crystal & symmetry & theory & result \\
\hline
rutile (O$_{2}$Ti) & - & GGA-PBEsol & cell volume 62.11 Å³; number of formula units Z 2 \\
Li4HF3 & Pm-3m & r2SCAN+D4 & cell volume 63.43 Å³; number of atoms in the cell 8 \\
Ni2SnS4 & Fd-3m & LDA & cell volume (Z = 8) 964.6 Å³ \\
trigonal Cd$_{4}$Hg$_{4}$SeTe$_{7}$ & No. 156 & Stillinger-Weber (force field) & cell volume 528.4 Å³; number of formula units Z 1 \\
Nb3Ru & P4/mmm & SCAN+rVV10 & cell volume 65.96 Å³; number of atoms in the cell 4 \\
triclinic silver rhenium oxide (AgRe$_{2}$O$_{8}$) & No. 2 & r²SCAN & cell volume 193.7 Å³; number of formula units Z 1; volume per atom 17.61 Å³ \\
tetragonal Ba$_{3}$In$_{2}$O$_{5}$Se & No. 123 & HSE & cell volume (11 atoms) 208.3 Å³ \\
monoclinic SSe$_{3}$Sn$_{4}$ & No. 5 & PET-OMat-S (machine-learned potential) & cell volume 440.0 Å³; number of formula units Z 2 \\
triclinic barium vanadium oxide (BaV$_{8}$O$_{16}$) & No. 2 & r2SCAN+U & cell volume (25 atoms) 291.2 Å³; volume per atom 11.65 Å³ \\
trigonal Br$_{6}$SbSnTl & No. 149 & r²SCAN & cell volume 343.6 Å³; number of formula units Z 1; volume per atom 38.17 Å³ \\
tetragonal cesium rubidium tin chloride (CsRbSn$_{2}$Cl$_{6}$) & No. 123 & GGA-PBE & cell volume 355.5 Å³; number of formula units Z 1 \\
orthorhombic tungsten molybdenum sulfide (WMoS$_{4}$) & No. 35 & rev-vdW-DF2 & cell volume 218.4 Å³; number of formula units Z 2 \\
CdNi3O4 & Pm-3m & PET-OMat-S (machine-learned potential) & cell volume (8 atoms) 85.70 Å³ \\
Rb4IBr3F4 & Amm2 & GGA-PBEsol & cell volume 650.2 Å³; number of atoms in the cell 24 \\
MnGe & P213 & GGA-PBEsol & cell volume 102.5 Å³; number of formula units Z 4; volume per atom 12.82 Å³ \\
monoclinic Ba-Au-Pb compound BaAuPb$_{3}$ & No. 12 & r²SCAN & cell volume 642.4 Å³; number of atoms in the cell 20; volume per atom 32.12 Å³ \\
orthorhombic GeMg$_{2}$O$_{4}$Zn & No. 25 & r2SCAN+rVV10 & cell volume 88.04 Å³; number of formula units Z 1; volume per atom 11.00 Å³ \\
monoclinic sodium copper palladium oxide (Na$_{2}$CuPd$_{2}$O$_{6}$) & No. 12 & r²SCAN & cell volume (Z = 2) 258.5 Å³; volume per atom 11.75 Å³ \\
cubic SSc$_{3}$Se$_{3}$ & No. 221 & r2SCAN+rVV10 & cell volume (7 atoms) 150.2 Å³; volume per atom 21.45 Å³ \\
cubic calcium titanium fluoride (CaTiF$_{6}$) & No. 225 & GGA-PBE & cell volume 576.6 Å³; number of atoms in the cell 32 \\
orthorhombic CaCuOSe & No. 47 & LDA & cell volume (4 atoms) 69.90 Å³ \\
LaAu2Sn3 & C2/m & r²SCAN & cell volume (24 atoms) 607.0 Å³ \\
SrAl2TiO6 & R32 & SevenNet-l3i5 (machine-learned potential) & cell volume (hexagonal axes) 308.8 Å³; number of formula units Z 3 \\
tetragonal lithium beryllium titanium oxide (Li$_{2}$BeTiO$_{4}$) & No. 82 & r²SCAN & cell volume (16 atoms) 155.5 Å³; volume per atom 9.720 Å³ \\
Al4Si4C7 & R-3m & HSE & cell volume (hexagonal axes, Z = 3) 486.0 Å³; volume per atom 10.80 Å³ \\
monoclinic LiNa$_{2}$NbO$_{12}$Si$_{4}$ & No. 4 & r²SCAN & cell volume 464.4 Å³; number of atoms in the cell 40; volume per atom 11.61 Å³ \\
moncheite (PtTe$_{2}$) & - & LDA & cell volume 71.38 Å³; number of formula units Z 1 \\
rhombohedral zinc scandium oxide (Zn$_{3}$Sc$_{2}$O$_{6}$) & No. 160 & PET-OMat-S (machine-learned potential) & cell volume (hexagonal axes, Z = 3) 415.8 Å³ \\
WP & P-6m2 & GGA-PBEsol & cell volume (2 atoms) 28.56 Å³ \\
La2Pt2Sb & P4/mbm & GGA-PBE & cell volume 250.5 Å³; number of formula units Z 2 \\
trigonal mercury tin fluoride (Hg$_{2}$SnF$_{6}$) & No. 162 & GGA-PBEsol & cell volume 154.4 Å³; number of formula units Z 1 \\
monoclinic AgCd$_{4}$CuGa$_{2}$Se$_{8}$ & No. 6 & HSE & cell volume 420.5 Å³; number of formula units Z 1 \\